DFT results

## ZrTi₂VSi₈ (zirconium titanium vanadium silicide) (space group Pmm2, #25)
PBEsol results
unit-cell volume: 170.8 Å³
number of formula units Z: 1

## CsNaF₂ (cesium sodium fluoride) (space group R3̄m, #166)
revPBE results
volume of the unit cell (hexagonal axes): 251.7 Å³
number of formula units Z: 3
volume per atom: 20.97 Å³

## laffittite (AgHgAsS₃)
LDA results
conventional cell volume (Z = 4): 494.7 Å³
volume per atom: 20.61 Å³

## LaNiO₄ (lanthanum nickel oxide) (space group P1̄, #2)
CHGNet 0.3.0 (machine-learned potential) results
cell volume V (Z = 1): 79.42 Å³

## Sc₂AlN₃ (scandium aluminum nitride) (space group P3̄m1, #164)
PBEsol results
conventional cell volume (Z = 2): 145.8 Å³

## TlMn₃Al₇SnTe₁₆ (space group P1, #1)
HSE06 results
unit-cell volume (Z = 1): 936.9 Å³
volume per atom: 33.46 Å³

## ZrNb2Pt (space group P42/mmc)
r2SCAN results
unit cell volume (Z = 2): 145.2 Å³

## Ru2B3 (space group P63/mmc)
r2SCAN results
unit-cell volume: 93.67 Å³
number of formula units Z: 2